Calculated properties

compound	symmetry	functional	remark	ω_max(Γ) [1/cm]
β-SnF2	P2_12_12_1, no. 19	r²SCAN	without LO-TO splitting	454